DFT results

Q: What does SCAN give for Fe2CoNi (P4/mmm)?
A: The magnetic moment is 8.43 μB/formula unit.

Q: What does r2SCAN+rVV10 give for Zn2Si2As3P (C2)?
A: The magnetic moment is 0.00 μB/formula unit.

Task: estimate the r2SCAN+U result for VMoO3F (Amm2).
Answer: magnetic moment 4.00 μB/formula unit

Task: estimate the r2SCAN result for KH3F4 (R3).
Answer: magnetic moment 0.00 μB/formula unit